Computed values

Ag2GeSeS2 (space group Cmc21, orthorhombic); r2SCAN; 1D u_rms(Ag) at 0 K: 0.060 Å; 1D u_rms(Ge) at 0 K: 0.044 Å; 1D u_rms(Se) at 0 K: 0.048 Å; 1D u_rms(S) at 0 K: 0.057 Å
CsSrDyBr6 (space group P-31c); r2SCAN+rVV10; ΔHf: -2.20 eV atom⁻¹